Q: What does r2SCAN+U give for AgCrF₄ (silver chromium fluoride) (Cmmm, orthorhombic)?
A: The effective density of valence states at 300 K is 3.2e+20 per cm³, the distance to the next valence band of its spin is 0.48 eV and the distance to the valence top of the other spin is 0.24 eV.

Q: What does DFT-r2SCAN give for PuCoSb (F-43m)?
A: The effective density of valence states at 300 K is 1.5e+19 per cm³, the distance to the next valence band of its spin is 0.00 eV and the distance to the valence top of the other spin is 0.02 eV.

Q: What does r2SCAN+U give for WSi₂O₆ (C2/c, monoclinic)?
A: The effective density of valence states at 300 K is 2e+20 per cm³, the distance to the next valence band of its spin is 0.06 eV and the distance to the valence top of the other spin is 2.34 eV.

Task: estimate the r2SCAN+U result for Y₂NiCoO₆ (yttrium nickel cobalt oxide) (R3̄, rhombohedral).
Answer: effective density of valence states at 300 K 5.2e+19 per cm³, distance to the next valence band of its spin 0.16 eV and distance to the valence top of the other spin 0.75 eV

Task: estimate the r2SCAN+U result for V3Mo(PO4)6 (P1).
Answer: effective density of valence states at 300 K 3.4e+20 per cm³, distance to the next valence band of its spin 0.02 eV and distance to the valence top of the other spin 1.27 eV

Q: What does r2SCAN+U give for SrFe₃O(PO₄)₃ (P2₁/m, monoclinic)?
A: The effective density of valence states at 300 K is 1.4e+20 per cm³, the distance to the next valence band of its spin is 0.00 eV and the distance to the valence top of the other spin is 0.08 eV.